AuSr2Sb (Fm-3m, cubic)
functional: r²SCAN
remark: with spin-orbit coupling
ΔE vs. competing phases: 33 meV per atom

MnAs (Fm-3m, cubic)
functional: r²SCAN
ΔE vs. competing phases: 49 meV per atom
total DOS at the Fermi energy: 0.30 per eV per atom

Au2MnZr (P4/nmm, tetragonal)
functional: r²SCAN
ΔE vs. competing phases: 40 meV per atom
energy of cohesion: 4.44 eV/atom
total DOS at the Fermi energy: 0.41 per eV per atom

Hf3Nb2Fe5Sb5 (Imm2)
functional: r²SCAN
remark: with spin-orbit coupling
ΔE vs. competing phases: 63 meV per atom